{"compound": "GeNb3O6", "space_group": "P63/mcm", "method": "r2SCAN", "E above hull [meV atom⁻¹]": 294, "energy of cohesion [eV/atom]": 6.24, "density of states at the Fermi energy [per eV per atom]": 0.26, "band-structure Sommerfeld coefficient γ_band [mJ/(mol K²)]": 6.1, "density ρ [g cm⁻³]": 5.60}
{"compound": "WC-type ZrS", "space_group": "P-6m2", "method": "r2SCAN", "E above hull [meV atom⁻¹]": 0.0, "energy of cohesion [eV/atom]": 6.18, "density of states at the Fermi energy [per eV per atom]": 0.07, "band-structure Sommerfeld coefficient γ_band [mJ/(mol K²)]": 0.34, "density ρ [g cm⁻³]": 5.72}